Computed values

formula; symmetry; theory; result
rhombohedral MnGe3O7; R-3; r2SCAN+U+rVV10; computed band gap 3.0 eV
orthorhombic Ag2SeO4 (silver selenate); Fddd; DFT-r2SCAN; "density 5.77 g/cm³; energy above competing phases -55 meV/atom; cohesive energy 3.34 eV/atom"
tetragonal LaBC5; I-4m2; DFT-r2SCAN; volume 9 Å³/atom
orthorhombic ordered Rb0.25Na0.75MgF3; Cmcm; DFT-PBEsol; density 3.31 g/cm³
hexagonal CsMo3S3; P63/m; DFT-PBE; "density 4.92 g/cm³; cohesive energy 4.97 eV/atom"
rhombohedral La2Pd3Cu14; R-3m; DFT-r2SCAN; energy of formation -0.2 eV/atom
tetragonal K2MnOF4; P4/mmm; PET-OMat, harmonic (on a structure that the potential relaxed and DFT didn't); "lowest optical phonon at Γ (negative if imaginary) by a learned potential -79 cm⁻¹; highest phonon at Γ without the LO shift by a learned potential 522 cm⁻¹; lowest phonon among the waves that double the cell (negative if imaginary) by a learned potential -138 cm⁻¹; most imaginary phonon (negative, or 0 if there is none) by a learned potential -138 cm⁻¹; top of the phonon spectrum by a learned potential 692 cm⁻¹"
CoAl2; Fm-3m; DFT-r2SCAN; net moment 0.0 μB/atom